Computed values

| Crystal | Space group | Method | Real part of the relative permittivity at 633 nm | Imaginary part of the relative permittivity at 633 nm |
|---|---|---|---|---|
| Y₂PdAg₃ | Pmm2 | r2SCAN meta-GGA | -9.5 | 9.6 |